First-principles data

With r²SCAN+rVV10, we obtain for the lithium rhodium germanide LiRhGe4 (No. 140) a net moment m per formula unit of 0.00 Bohr magnetons.
With r²SCAN+U, we obtain for Y7TiGeW7O32 (No. 1) (remark: the magnetic order is undecided) a total magnetization of 1.00 μB per formula unit.
Calculations on the lanthanum palladium oxide LaPd2O4 (No. 88) with DFT (PBE) yield a magnetic moment of 0.36 μB/formula unit.
With TPSS, we obtain for Hf2Mo2TiO10 (R3m) (remark: another spin order may be lower) a net magnetic moment of 4.00 μB/formula unit.
With HSE06 hybrid DFT, we obtain for Sm2SbO2 (No. 139) (remark: another spin order may be lower) a net moment of 10.0 μB/formula unit.
With vdW-DF-cx, we obtain for La2Mn2O7 (Fd-3m) a magnetic moment per formula unit of 6.00 μB.
With DFT (PBE), we obtain for the bismuth ruthenium titanium oxide Bi2RuTiO6 (No. 123) a magnetic moment of 0.30 μB/formula unit.
Calculations on BeCN2 (No. 185) with r²SCAN+rVV10 yield a net moment per formula unit of 0.00 μB.
With DFT (PBE), we obtain for intermetallic CoCuAl (No. 216) (remark: another spin order may be lower) a total magnetic moment of 0.62 μB/formula unit.
With r²SCAN+rVV10, we obtain for the rubidium barium bromide Rb2BaBr4 (No. 122) a magnetic moment per formula unit of 0.00 μB.
Calculations on the yttrium silicide Y2Si3 (No. 2) with r2SCAN meta-GGA yield a total spin moment of 0.00 μB/formula unit.
With r2SCAN meta-GGA, we obtain for intermetallic V3Cr5 (No. 65) a magnetic moment per formula unit of 1.96 μB.
With r²SCAN+rVV10, we obtain for Rb2O (P21/c) a total spin moment per formula unit of 0.00 μB.
Calculations on monoclinic yttrium nickelate perovskite with r²SCAN+U yield a magnetic moment of 1.0 μB per formula unit.
With r2SCAN meta-GGA, we obtain for K2Nb2MoO9 (Cm) a net moment m per formula unit of 0.00 Bohr magnetons.
With r²SCAN+rVV10, we obtain for the nickel titanium niobium selenide NiTiNbSe6 (No. 160) a magnetic moment per formula unit of 0.00 μB.
Calculations on the rubidium lead chromium bromide Rb3PbCr2Br9 (No. 8) with r²SCAN+U+rVV10 yield a magnetic moment per formula unit of 8.00 μB.
Calculations on L12 FePd3 (Pm-3m) with HSE06 hybrid DFT yield a magnetic moment of 4.54 μB per formula unit.
With r²SCAN+rVV10, we obtain for intermetallic Cr8Co (No. 139) (remark: other calculations of this phase find no net moment) a total spin moment per formula unit of 3.21 μB.
Calculations on HgTiI3 (P-6c2) with r²SCAN+U+rVV10 yield a magnetic moment per formula unit of 0.00 μB.
Calculations on the potassium cobalt sulfide KCoS2 (No. 14) with r2SCAN meta-GGA yield a magnetic moment of 0.00 μB per formula unit.
Calculations on Cu2V2O7 (Fdd2) with HSE06 hybrid DFT (remark: not the ground state) yield a total magnetic moment of 2.00 μB per formula unit.
With PW91, we obtain for L12 TiCo3 (remark: doubtful) a total spin moment of 2.77 μB/formula unit.
With r2SCAN meta-GGA, we obtain for Cs3Ta3O6(BO3)2 (P31m) a magnetic moment of 0.00 μB per formula unit.
With DFT (PBEsol), we obtain for β-Nb2C (P-31m) a total magnetization of 0.00 μB per formula unit.
Calculations on intermetallic Y8Mg2In (No. 12) with r2SCAN meta-GGA yield a total magnetic moment of 0.30 μB/formula unit.
Calculations on KBaLaTeO6 (No. 4) with r2SCAN meta-GGA yield a magnetic moment of 0.00 μB/formula unit.
Calculations on the cesium beryllium fluoride CsBeF3 (No. 62) with r²SCAN0 yield a magnetic moment of 0.00 μB per formula unit.
With DFT (PBEsol), we obtain for intermetallic CeRhZn2In3 (No. 115) (remark: another spin order may be lower) a magnetic moment of 0.59 μB/formula unit.
Calculations on UAgSb2 (P4/nmm) with BEEF-vdW (remark: another spin order may be lower) yield a total magnetic moment of 2.58 μB/formula unit.
Calculations on CsMgCl3 (P63/mmc) with r²SCAN+rVV10 yield a magnetic moment of 0.00 μB/formula unit.
Calculations on Tl2Pt3Se4 (Immm) with r²SCAN+rVV10 yield a magnetic moment per formula unit of 0.00 μB.